## VOF$_{3}$ [Cm, #8]
r2SCAN+rVV10 shifted to the HSE06 gap results
n(0): 1.85
ε$_{inf}$: 3.42
real part of the complex refractive index at 589 nm: 1.89
long-wavelength birefringence: 0.186
Δn(589 nm): 0.197
ν$_{d}$: 28

## TaVO4 [P2/c], at 600 K
r2SCAN+U results
ω at 50% κ$_{ph}$ accumulation: 70 cm^-1
ω at 90% κ$_{ph}$ accumulation: 288 cm^-1

## ordered CdSnSb$_{1.5}$As$_{0.5}$ [C2, #5], conduction-band electrons
HSE06+SOC results
thermoelectric power at 900 K and a carrier density of 1e+18 cm⁻³: -84 μV/K
thermoelectric power at 900 K and a carrier density of 1e+19 cm⁻³: -121 μV/K

## LiSi$_{2}$B [P4$_{2}$/nmc, #137]
r2SCAN results
linear pressure coefficient of E$_{g}$: -3.5 meV/GPa
calculated band gap volume deformation potential: 0.38 eV
calculated hydrostatic deformation potential of the lowest direct gap (dE/d ln V): -0.69 eV
bulk modulus (K): 109 GPa

## Hf$_{2}$RuAu$_{3}$ [P4mm, #99]
r2SCAN results
Fermi-level density of states: 0.20 per eV per atom

## Na$_{3}$Nd$_{2}$PmTe$_{6}$ [C2/m, #12]
r2SCAN+rVV10 results
VB1–VB2 splitting: 0.00 eV

## Pnnm PtGe2(110) on P4/nmm LaCuOS(001)
r2SCAN+rVV10 results
shortest nearest-neighbour distance across the interface: 2.32 Å
interface dipole (ID): 0.0270 eV

## MnGa$_{2}$ [P4/mmm, #123]
r2SCAN results
high-frequency edge of the phonon DOS: 322 cm^-1
first moment of the normalized phonon density of states: 176 cm^-1
Debye temperature θ$_{D}$ from the average phonon frequency: 339 K
width of the widest forbidden frequency range between phonon bands: 0 cm^-1
zero-point vibrational energy: 32.8 meV atom⁻¹
specific heat capacity at constant volume c$_{V}$ (T = 298 K): 0.359 J/(g K)

## Hf$_{5}$Co$_{4}$Cu [P4/mmm, #123]
r2SCAN results
μ_Cu: -0.08 μB

## Sr$_{2}$Au$_{6}$Al$_{3}$ [R$\bar{3}$c, #167]
r2SCAN results
volume-normalised absorption cross-section of a small spherical particle in water over 400–700 nm: 22 μm²/μm³
volume-normalised absorption cross-section of a small spherical particle in water over 700–1350 nm: 4.6 μm²/μm³

## c-In$_{2}$O$_{3}$, hydrogen at an interstitial site neighboring an oxygen vacancy (H$_{\mathrm{i}}$–V$_{\mathrm{O}}$)
HSE06 results
remark: shallow levels aren't counted
highest stable charge state q$_{max}$: 3 e

## orthorhombic MoO$_{3}$(100)/cubic SrN$_{2}$O$_{6}$(100) heterostructure
r2SCAN+rVV10 with HSE06 band edges results
hole barrier from MoO$_{3}$ into SrN$_{2}$O$_{6}$: -0.617 eV
electron barrier from SrN$_{2}$O$_{6}$ into MoO$_{3}$: -3.19 eV